First-principles data

rhombohedral Ho3ScO6 (space group R-3, No. 148) by DFT (r2SCAN) → phonon contribution to the entropy (T = 50 K) 13 J/(mol K), phonon contribution to the entropy (T = 100 K) 50 J/(mol K), phonon contribution to the entropy (T = 200 K) 133 J/(mol K), phonon contribution to the entropy (T = 298 K) 205 J/(mol K), phonon contribution to the entropy (T = 600 K) 359 J/(mol K), phonon contribution to the entropy (T = 1000 K) 481 J/(mol K)
tetragonal Pb2TiNbO6 (space group P4/mmm, No. 123), -1% (001) biaxial strain by PBEsol+DMFT → γ 8.11 mJ/(mol K²)
rhombohedral Ag2AuF (space group R3m, No. 160) by DFT (r2SCAN) → E_hull 0.0 meV/atom, cohesive energy 3.15 eV/atom, total DOS at the Fermi energy 0.15 per eV per atom, band value of the electronic specific heat coefficient 1.44 mJ/(mol K²), theoretical density 11.6 g cm⁻³, DFT+SOC formation energy -0.640 eV/atom
monoclinic BiCuO3 (space group P2_1/c, No. 14) by DFT (r2SCAN) → phonon contribution to the entropy (T = 50 K) 13.5 J/(mol K), phonon contribution to the entropy (T = 100 K) 37.0 J/(mol K), phonon contribution to the entropy (T = 200 K) 80.5 J/(mol K), phonon contribution to the entropy (T = 298 K) 116.5 J/(mol K), phonon contribution to the entropy (T = 600 K) 193.0 J/(mol K), phonon contribution to the entropy (T = 1000 K) 254.0 J/(mol K)